* CaPdP [P63/mmc], +2% biaxial strain in the (10-10) plane, other dimensions held: PBEsol+DMFT electronic heat capacity coefficient γ 4.239 mJ/(mol K²)
* monoclinic Ni4Ag [#12]: PBEsol+DMFT electronic heat capacity coefficient γ 123.65 mJ/(mol K²)
* D019 Fe3Ga: PBEsol+DMFT electronic heat capacity coefficient γ 85.72 mJ/(mol K²)
* tetragonal NbGeO4 [#113], 2 + 2 superlattice: PBEsol+DMFT electronic heat capacity coefficient γ 11.958 mJ/(mol K²)
* hexagonal TiIrGe [#187], -1.5% uniaxial strain along [0001]: PBEsol+DMFT electronic heat capacity coefficient γ 4.890 mJ/(mol K²)
* tetragonal Sc5Rh4Pd [#123]: PBEsol+DMFT electronic heat capacity coefficient γ 9.81 mJ/(mol K²)
* Ti6Si2BC [C2/m], +2% biaxial strain in the (001) plane, other dimensions held: PBEsol+DMFT electronic heat capacity coefficient γ 18.95 mJ/(mol K²)
* rhombohedral MgNi4Ga3 [#166]: PBEsol+DMFT electronic heat capacity coefficient γ 8.304 mJ/(mol K²)
* orthorhombic Ca3CrN3 [#63], on the lattice of Ca3TiN3: PBEsol+DMFT electronic heat capacity coefficient γ 32.081 mJ/(mol K²)
* Ti4AgZn [P4/mmm]: PBEsol+DMFT electronic heat capacity coefficient γ 11.808 mJ/(mol K²)
* Rh2Al3 [I4/mmm]: PBEsol+DMFT electronic heat capacity coefficient γ 7.155 mJ/(mol K²)
* trigonal ordered Zr0.5Ti0.25Hf0.25N [#156]: PBEsol+DMFT electronic heat capacity coefficient γ 1.598 mJ/(mol K²)
* trigonal Hf2Nb2CN3 [#164]: PBEsol+DMFT electronic heat capacity coefficient γ 6.576 mJ/(mol K²)
* cubic ScIrRhGa [#216]: PBEsol+DMFT electronic heat capacity coefficient γ 1.200 mJ/(mol K²)
* tetragonal FeCoAl2 [#123]: PBEsol+DMFT electronic heat capacity coefficient γ 13.668 mJ/(mol K²)
* Sr2Rh3Pt [R-3m], at 2.5 GPa: PBEsol+DMFT electronic heat capacity coefficient γ 14.400 mJ/(mol K²)